DFT results

When trigonal NbVCSe2 (P3m1, No. 156) is calculated with r²SCAN+rVV10, the interband part of Im ε(ω) at a photon energy of 0.5 eV is 42, the interband part of Im ε(ω) at a photon energy of 0.75 eV is 27, the interband part of Im ε(ω) at a photon energy of 1 eV is 25, the interband part of Im ε(ω) at a photon energy of 1.25 eV is 16, the interband part of Im ε(ω) at a photon energy of 1.5 eV is 9.7 and the interband part of Im ε(ω) at a photon energy of 2 eV is 16.

We ran r2SCAN meta-GGA on hexagonal AgTa3S6 (silver tantalum sulfide) (P63/mcm, No. 193) and found that its ε′(633 nm) is 8.5 and its imaginary permittivity ε″ at 633 nm is 1.5.

When CaCuSi4O10 (P4/ncc) is calculated with r²SCAN+U, the electric field gradient V_zz at Ca is 0.56 ×10²¹ V/m², the Ca quadrupolar asymmetry parameter η_Q is 0.00, the absolute value of the nuclear quadrupole coupling constant of calcium is 0.549 MHz, the frequency of the uppermost Ca NQR line is 0.118 MHz, the electric field gradient V_zz at Cu is -8.27 ×10²¹ V/m² and the Cu quadrupolar asymmetry parameter η_Q is 0.00.

When Ba2PaScAs4 (P2/m) is calculated with HSE06 hybrid DFT, the calculated minimum direct energy gap is 0.53 eV, the calculated band gap including spin-orbit coupling is 0.39 eV and the calculated min. direct gap (incl. SOC) is 0.45 eV.

We ran HSE06 hybrid DFT on H_i in type-II clathrate Ge (remark: further charges may be stable) and found that its (+/−) charge transition level above the VBM is 1.39 eV and its (+/−) charge transition level below the CBM is 0.03 eV.

We ran r2SCAN meta-GGA on hexagonal Ba6Nd2Ti4O17 (barium neodymium titanium oxide) (P63/mmc, No. 194) (remark: has imaginary modes) and found that its ε_∞ is 4.16, its optical refractive index is 2.04, its optical anisotropy Δn is 0.050, its normal-incidence reflectivity from ε_∞ is 0.117, its electronic polarizability α_e is 57.8 Å³ per formula unit and its maximum polar-mode LO frequency ω_LO is 891 cm⁻¹.

When orthorhombic LiClO4 (Pnma, No. 62) is calculated with r2SCAN meta-GGA, the absolute value of the nuclear quadrupole coupling constant of chlorine is 1.66 MHz and the frequency of the uppermost Cl NQR line is 0.857 MHz.

We ran r2SCAN meta-GGA on trigonal BaLaIrO6 (barium lanthanum iridium oxide) (P312, No. 149) and found that its calculated energy gap is 0.00 eV.

When interstitial F next to interstitial F in wurtzite GaN (P63mc) is calculated with r2SCAN meta-GGA (remark: F_i can rearrange into a lower defect), the binding energy E_b ((F_i-F_i)′ from F_i′ + F_i×, positive = bound) is 1.48 eV and the binding energy E_b ((F_i-F_i)′′ from F_i′ + F_i′, positive = bound) is 0.01 eV.

We ran r2SCAN meta-GGA on tetragonal MnPd12Cu3 intermetallic (P4/mmm, No. 123) and found that its E_form is -0.14 eV/atom.

We ran r2SCAN meta-GGA on rhombohedral Y2SeS (R-3m, No. 166) and found that its unscreened plasma frequency is 3.96 eV, its v_F,rms is 6.50 ×10⁵ m/s, its λ × ρ_0 is 21.9 ×10⁻¹⁶ Ω m², its ω_p,min is 2.70 eV, its max. plasma freq. is 4.46 eV and its electrical resistivity times electron mean free path (ρ·λ) for transport along the best axis is 17.8 ×10⁻¹⁶ Ω m².

When triclinic MnGa2Se2S2 (P1, No. 1) is calculated with r2SCAN meta-GGA, the bulk modulus B is 42 GPa.

When NaCd2Zn2As3 (R-3m) is calculated with r2SCAN meta-GGA, the stiffness coefficient c11 is 116 GPa, the stiffness coefficient c12 is 38.0 GPa, the stiffness coefficient c13 is 19.0 GPa, the stiffness coefficient c33 is 56.9 GPa, the stiffness coefficient c44 is 15.1 GPa and the stiffness coefficient c14 is 1.4 GPa.

When RbSrSiO3(OH) (P21) is calculated with HSE06 hybrid DFT, the calculated minimum direct energy gap is 5.74 eV and the calculated band gap including spin-orbit coupling is 5.74 eV.

When triclinic LiSe5S3 (P1, No. 1) is calculated with rVV10, the mean S NN distance is 2.085 Å.

When KTlAl2Cl8 (R-3) is calculated with r²SCAN+rVV10, the effective hole mass parallel to the ab plane is 10 m₀ and the hole effective mass along the c axis is 5.1 m₀.

We ran G0W0 from r²SCAN on orthorhombic NaCuTiS3 (sodium copper titanium sulfide) (Pnma, No. 62) and found that its calculated G₀W₀ gap is 0.76 eV.

When cubic Ba2FeInO6 (barium iron indium oxide) (Fm-3m, No. 225) is calculated with r2SCAN meta-GGA (remark: not the ground state), the D(E) averaged from about 0.2 eV below to about 0.2 eV above E_F is 0.141 states/eV per atom and the spin polarisation of the electronic states near the Fermi level is -71.33 %.

We ran r²SCAN+rVV10 on monoclinic PbGe3S4 (Pm, No. 6) and found that its E_hull is 55 meV per atom, its cohesive energy is 3.81 eV/atom, its ρ_calc is 5.20 g/cm^3 and its formation energy with SOC is -0.332 eV/atom.

We ran r²SCAN + spin-orbit coupling on monoclinic Na3La2AcSe6 (sodium lanthanum actinium selenide) (C2/m, No. 12) and found that its spin splitting of the valence band is 0.00 meV, its valence-band spin-splitting constant is 0.00 eV Å, its conduction-band spin splitting is 0.00 meV and its SOC-induced spin-splitting parameter α (conduction band) is 0.00 eV Å.

We ran r2SCAN meta-GGA on cubic TaNi4Ag intermetallic (F-43m, No. 216) and found that its density of states at the Fermi level is 0.64 per eV per atom.

We ran GGA-PBEsol on rhombohedral CaB2HfO6 (R-3c, No. 167) (-3.6% (0001) biaxial strain) and found that its elastic strain energy is 23.48 meV per atom and its mean biaxial stress (tension positive) is -9.434 GPa.

When orthorhombic La3Mn2Ga9 intermetallic (Immm, No. 71) is calculated with r2SCAN meta-GGA, the electric field gradient V_zz at Mn is -1.13 ×10²¹ V/m², the Mn quadrupolar asymmetry parameter η_Q is 0.23, the absolute value of the nuclear quadrupole coupling constant of manganese is 9.04 MHz and the frequency of the uppermost Mn NQR line is 2.69 MHz.

When orthorhombic TmRuGe (thulium ruthenium germanide) (Pnma, No. 62) is calculated with r2SCAN meta-GGA, the unscreened plasma energy ħω_pl is 3.2 eV, the ⟨v_F²⟩^(1/2) is 0.30 ×10⁶ m/s, the electronic density of states N(E_F) for both spin directions is 0.80 per eV per atom, the electron-phonon coupling strength is 0.60, the transport electron-phonon coupling constant is 0.61 and the energy below which phonons contribute 50% of the transport coupling constant λ_tr is 13 meV.

When tetragonal SrNbP (strontium niobium phosphide) (P4/nmm, No. 129) is calculated with r²SCAN+rVV10, the average Bader volume per Sr atom is 32.0 Å3, the average Bader volume per Nb atom is 16.4 Å3 and the average Bader volume per P atom is 29.4 Å3.

We ran r²SCAN+U+rVV10 on rhombohedral RbTl2VCl6 (rubidium thallium vanadium chloride) (R-3, No. 148) and found that its E_hull is 37 meV per atom, its ρ_calc is 4.30 g/cm^3 and its formation energy with SOC is -1.480 eV/atom.

When monoclinic Nb3Mn8In intermetallic (Cm, No. 8) is calculated with r2SCAN meta-GGA (remark: metallic, and in good metals electrons carry most of the heat), the bulk/shear modulus ratio is 1.09, the compressional wave velocity is 5.04 km/s, the transverse speed of sound is 3.23 km/s, the average sound velocity is 3.55 km/s, the Debye temperature is 429 K and the minimal lattice thermal conductivity (k_min) is 1.1 W/(m·K).

We ran r2SCAN meta-GGA on cubic TaVIr6 intermetallic (Fm-3m, No. 225) and found that its magnetization M is 0.00 μB per atom.

We ran r2SCAN meta-GGA on orthorhombic Ca3GaAs3 (calcium gallium arsenide) (Pnma, No. 62) (temp. 300 K) and found that its a-axis lattice thermal conductivity of a single 100 nm grain is 1.2 W/(m·K), its single-grain lattice thermal conductivity κ_l (b axis, 100 nm grain) is 2.5 W/(m·K) and its κ_L along c in a single 100 nm grain is 1.0 W/(m·K).

We ran r2SCAN meta-GGA on tetragonal Pd2CuZn3 intermetallic (P4/mmm, No. 123) and found that its spectral extent of optical hyperbolicity is 0.00 eV and its average imaginary part of the interband relative permittivity (800–2500 nm) is 31.

We ran r²SCAN+rVV10 with HSE06 band edges on the F-43m BP (110)/R-3m CaCN2 (01-12) interface and found that its valence band lineup (BP measured from CaCN2) is 2.55 eV and its conduction band lineup (BP measured from CaCN2) is -0.36 eV.

When Nb4Sn2CN (P-3m1) is calculated with r2SCAN meta-GGA, the shortest Nb–N bond length is 2.18 Å, the shortest Nb–C bond length is 2.20 Å and the shortest Nb–Sn bond length is 2.97 Å.